DFT results

NaPa(AsO4)2 (I-4m2, no. 119) was studied in r2SCAN, where its density-of-states mass of conduction electrons equals 28 m_e, its effective DOS N_c (T = 300 K) equals 3.6e+21 per cm³, its gap to the next-higher conduction band equals 0.00 eV, its effective mass of holes equals 4.7 m_e, its density of states effective mass of holes equals 7.0 m_e and its N_V (300 K) equals 4.7e+20 per cm³.
Li2MgNpSe4 (P2/m, no. 10) was studied in r2SCAN, where its density-of-states mass of conduction electrons equals 17 m_e, its effective DOS N_c (T = 300 K) equals 1.8e+21 per cm³, its gap to the next-higher conduction band in the same spin channel equals 0.00 eV, its effective mass of holes equals 1.3 m_e, its density of states effective mass of holes equals 2.0 m_e and its N_V (300 K) equals 7.1e+19 per cm³.
Li2CuCl3 (Imm2, no. 44) was studied in r2SCAN, where its density-of-states mass of conduction electrons equals 0.45 m_e, its effective DOS N_c (T = 300 K) equals 7.7e+18 per cm³, its gap to the next-higher conduction band equals 2.46 eV, its effective mass of holes equals 5.2 m_e, its density of states effective mass of holes equals 13 m_e and its N_V (300 K) equals 1.2e+21 per cm³.
CsAuCl4 (C2/c) was studied in r2SCAN+rVV10, where its density-of-states mass of conduction electrons equals 6.0 m_e, its effective DOS N_c (T = 300 K) equals 3.7e+20 per cm³, its gap to the next-higher conduction band equals 0.11 eV, its effective mass of holes equals 2.9 m_e, its density of states effective mass of holes equals 6.1 m_e and its N_V (300 K) equals 3.7e+20 per cm³.
BiGa2CrO6 (C2/c, no. 15) was studied in r2SCAN+U, where its density-of-states mass of conduction electrons equals 4.1 m_e, its effective DOS N_c (T = 300 K) equals 2.1e+20 per cm³, its gap to the next-higher conduction band in the same spin channel equals 0.51 eV, its effective mass of holes equals 6.9 m_e, its density of states effective mass of holes equals 11 m_e and its N_V (300 K) equals 8.5e+20 per cm³.
Within r2SCAN+rVV10, NaTl2PaTe4 (P2/m, no. 10) is found to have a density-of-states mass of conduction electrons of 8.0 m_e, an effective DOS N_c (T = 300 K) of 5.7e+20 per cm³, a gap to the next-higher conduction band of 0.04 eV, an effective mass of holes of 0.74 m_e, a density of states effective mass of holes of 0.86 m_e and a N_V (300 K) of 2e+19 per cm³.
Within r2SCAN+rVV10, C16H24CaN6O10S4 (P-1) is found to have a density-of-states mass of conduction electrons of 12 m_e, an effective DOS N_c (T = 300 K) of 1.1e+21 per cm³, a gap to the next-higher conduction band of 0.03 eV, an effective mass of holes of 34 m_e, a density of states effective mass of holes of 16 m_e and a N_V (300 K) of 1.6e+21 per cm³.
Rb3TiCl6 (P-1) was studied in r2SCAN+U+rVV10, where its density-of-states mass of conduction electrons equals 7.5 m_e, its effective DOS N_c (T = 300 K) equals 5.2e+20 per cm³, its gap to the next-higher conduction band in the same spin channel equals 0.00 eV, its energy separation to the opposite-spin conduction band minimum equals 0.60 eV, its effective mass of holes equals 13 m_e and its density of states effective mass of holes equals 8.8 m_e.
Within r2SCAN, half-Heusler YAuSn (F-43m) is found to have a density-of-states mass of conduction electrons of 1.4 m_e, an effective DOS N_c (T = 300 K) of 4.1e+19 per cm³, a gap to the next-higher conduction band of 2.06 eV, an effective mass of holes of 0.35 m_e, a density of states effective mass of holes of 1.2 m_e and a N_V (300 K) of 3.4e+19 per cm³.
Ba2SrNpS6 (P2_1/c, no. 14) was studied in r2SCAN+rVV10, where its density-of-states mass of conduction electrons equals 8.2 m_e, its effective DOS N_c (T = 300 K) equals 5.9e+20 per cm³, its gap to the next-higher conduction band in the same spin channel equals 0.00 eV, its effective mass of holes equals 6.6 m_e, its density of states effective mass of holes equals 9.0 m_e and its N_V (300 K) equals 6.8e+20 per cm³.
K2NaTlF6 (Fm-3m, no. 225) was studied in r2SCAN, where its density-of-states mass of conduction electrons equals 0.76 m_e, its effective DOS N_c (T = 300 K) equals 1.7e+19 per cm³, its gap to the next-higher conduction band equals 4.48 eV, its effective mass of holes equals 17 m_e, its density of states effective mass of holes equals 34 m_e and its N_V (300 K) equals 5e+21 per cm³.
Within r2SCAN, PbRuTeO6 (P312, no. 149) is found to have a density-of-states mass of conduction electrons of 15 m_e, an effective DOS N_c (T = 300 K) of 1.4e+21 per cm³, a gap to the next-higher conduction band in the same spin channel of 0.01 eV, an effective mass of holes of 2.5 m_e, a density of states effective mass of holes of 4.9 m_e and a N_V (300 K) of 2.7e+20 per cm³.
Within r2SCAN, Rb3BiSb2O6 (P-3m1, no. 164) is found to have a density-of-states mass of conduction electrons of 0.79 m_e, an effective DOS N_c (T = 300 K) of 1.8e+19 per cm³, a gap to the next-higher conduction band of 0.00 eV, an effective mass of holes of 0.40 m_e, a density of states effective mass of holes of 0.39 m_e and a N_V (300 K) of 6e+18 per cm³.
Within r2SCAN, K3NaMg2Sn2 (Pm) is found to have a density-of-states mass of conduction electrons of 0.58 m_e, an effective DOS N_c (T = 300 K) of 1.1e+19 per cm³, a gap to the next-higher conduction band of 0.17 eV, an effective mass of holes of 0.83 m_e, a density of states effective mass of holes of 1.1 m_e and a N_V (300 K) of 2.9e+19 per cm³.
Cu2PdCl4 (I4/m, no. 87) was studied in r2SCAN, where its density-of-states mass of conduction electrons equals 4.1 m_e, its effective DOS N_c (T = 300 K) equals 2.1e+20 per cm³, its gap to the next-higher conduction band equals 4.08 eV, its effective mass of holes equals 7.0 m_e, its density of states effective mass of holes equals 13 m_e and its N_V (300 K) equals 1.2e+21 per cm³.
Within r2SCAN, Rb2Bi(IO3)5 (Aem2, no. 39) is found to have a density-of-states mass of conduction electrons of 3.0 m_e, an effective DOS N_c (T = 300 K) of 1.3e+20 per cm³, a gap to the next-higher conduction band of 0.01 eV, an effective mass of holes of 3.1 m_e, a density of states effective mass of holes of 2.7 m_e and a N_V (300 K) of 1.1e+20 per cm³.
Within r2SCAN+rVV10, CuNpCl5 (C2/c, no. 15) is found to have a density-of-states mass of conduction electrons of 6.5 m_e, an effective DOS N_c (T = 300 K) of 4.1e+20 per cm³, a gap to the next-higher conduction band in the same spin channel of 0.00 eV, an energy separation to the opposite-spin conduction band minimum of 0.81 eV, an effective mass of holes of 7.4 m_e and a density of states effective mass of holes of 5.6 m_e.
Within r2SCAN, Cs7Au5O2 (Immm) is found to have a density-of-states mass of conduction electrons of 0.49 m_e, an effective DOS N_c (T = 300 K) of 8.7e+18 per cm³, a gap to the next-higher conduction band of 0.45 eV, an effective mass of holes of 2.5 m_e, a density of states effective mass of holes of 4.2 m_e and a N_V (300 K) of 2.2e+20 per cm³.
Within r2SCAN+U+rVV10, Rb3Mn2Br2Cl5 (I4/mmm, no. 139) is found to have a density-of-states mass of conduction electrons of 3.4 m_e, an effective DOS N_c (T = 300 K) of 1.6e+20 per cm³, a gap to the next-higher conduction band in the same spin channel of 0.00 eV, an effective mass of holes of 4.0 m_e, a density of states effective mass of holes of 5.4 m_e and a N_V (300 K) of 3.2e+20 per cm³.
Within r2SCAN+U, ZrVO4 (C2/m, no. 12) is found to have a density-of-states mass of conduction electrons of 13 m_e, an effective DOS N_c (T = 300 K) of 1.1e+21 per cm³, a gap to the next-higher conduction band in the same spin channel of 0.00 eV, an effective mass of holes of 6.9 m_e, a density of states effective mass of holes of 13 m_e and a N_V (300 K) of 1.1e+21 per cm³.
Within r2SCAN+rVV10, Ta6O13(TeO3)2 (P63/m) is found to have a density-of-states mass of conduction electrons of 6.5 m_e, an effective DOS N_c (T = 300 K) of 4.2e+20 per cm³, a gap to the next-higher conduction band of 0.00 eV, an effective mass of holes of 2.3 m_e, a density of states effective mass of holes of 3.3 m_e and a N_V (300 K) of 1.5e+20 per cm³.
Within r2SCAN+rVV10, NaLiTl2I4 (P2/m) is found to have a density-of-states mass of conduction electrons of 0.45 m_e, an effective DOS N_c (T = 300 K) of 7.7e+18 per cm³, a gap to the next-higher conduction band of 0.20 eV, an effective mass of holes of 0.56 m_e, a density of states effective mass of holes of 0.63 m_e and a N_V (300 K) of 1.3e+19 per cm³.
Within r2SCAN+rVV10, Tl3TbBi2S6 (C2/m, no. 12) is found to have a density-of-states mass of conduction electrons of 0.35 m_e, an effective DOS N_c (T = 300 K) of 5.3e+18 per cm³, a gap to the next-higher conduction band of 0.95 eV, an effective mass of holes of 0.85 m_e, a density of states effective mass of holes of 0.89 m_e and a N_V (300 K) of 2.1e+19 per cm³.
Rb4Fe2O5 (C2/c, no. 15) was studied in r2SCAN+U, where its density-of-states mass of conduction electrons equals 0.76 m_e, its effective DOS N_c (T = 300 K) equals 1.7e+19 per cm³, its gap to the next-higher conduction band in the same spin channel equals 0.25 eV, its effective mass of holes equals 18 m_e, its density of states effective mass of holes equals 13 m_e and its N_V (300 K) equals 1.2e+21 per cm³.
AgCu2PuCl8 (P-1, no. 2) was studied in r2SCAN+rVV10, where its density-of-states mass of conduction electrons equals 6.5 m_e, its effective DOS N_c (T = 300 K) equals 4.2e+20 per cm³, its gap to the next-higher conduction band in the same spin channel equals 0.04 eV, its energy separation to the opposite-spin conduction band minimum equals 1.32 eV, its effective mass of holes equals 6.9 m_e and its density of states effective mass of holes equals 6.4 m_e.
NH4Sn(HPO4)F (Pnma) was studied in r2SCAN+rVV10, where its density-of-states mass of conduction electrons equals 1.6 m_e, its effective DOS N_c (T = 300 K) equals 5e+19 per cm³, its gap to the next-higher conduction band equals 0.00 eV, its effective mass of holes equals 2.7 m_e, its density of states effective mass of holes equals 4.7 m_e and its N_V (300 K) equals 2.5e+20 per cm³.
Ra2Ca2Sb2O (I4/mmm, no. 139) was studied in r2SCAN+rVV10, where its density-of-states mass of conduction electrons equals 0.30 m_e, its effective DOS N_c (T = 300 K) equals 4.1e+18 per cm³, its gap to the next-higher conduction band equals 0.93 eV, its effective mass of holes equals 0.30 m_e, its density of states effective mass of holes equals 0.73 m_e and its N_V (300 K) equals 1.6e+19 per cm³.
Within r2SCAN, Li4TiO4 (Cmcm, no. 63) is found to have a density-of-states mass of conduction electrons of 11 m_e, an effective DOS N_c (T = 300 K) of 9.1e+20 per cm³, a gap to the next-higher conduction band of 0.10 eV, an effective mass of holes of 4.2 m_e, a density of states effective mass of holes of 10 m_e and a N_V (300 K) of 8.3e+20 per cm³.
Within r2SCAN+rVV10, MnPSe3 (R-3, no. 148) is found to have a density-of-states mass of conduction electrons of 4.2 m_e, an effective DOS N_c (T = 300 K) of 2.2e+20 per cm³, a gap to the next-higher conduction band in the same spin channel of 0.36 eV, an effective mass of holes of 2.3 m_e, a density of states effective mass of holes of 7.3 m_e and a N_V (300 K) of 5e+20 per cm³.
Ba3Sr3PuO8 (R-3m, no. 166) was studied in r2SCAN, where its density-of-states mass of conduction electrons equals 1.6 m_e, its effective DOS N_c (T = 300 K) equals 5.2e+19 per cm³, its gap to the next-higher conduction band in the same spin channel equals 0.47 eV, its energy separation to the opposite-spin conduction band minimum equals 0.69 eV, its effective mass of holes equals 13 m_e and its density of states effective mass of holes equals 8.4 m_e.
BiMgS2Cl (C2/m) was studied in r2SCAN, where its density-of-states mass of conduction electrons equals 0.62 m_e, its effective DOS N_c (T = 300 K) equals 1.2e+19 per cm³, its gap to the next-higher conduction band equals 0.45 eV, its effective mass of holes equals 1.4 m_e, its density of states effective mass of holes equals 1.5 m_e and its N_V (300 K) equals 4.7e+19 per cm³.
Within r2SCAN, K4CaF6 (R-3c, no. 167) is found to have a density-of-states mass of conduction electrons of 0.59 m_e, an effective DOS N_c (T = 300 K) of 1.1e+19 per cm³, a gap to the next-higher conduction band of 1.75 eV, an effective mass of holes of 36 m_e, a density of states effective mass of holes of 37 m_e and a N_V (300 K) of 5.6e+21 per cm³.